According to r²SCAN, In₂ZrHf₃C₂ (space group P3m1, no. 156) has a V/N of 17.7 Å^3/atom.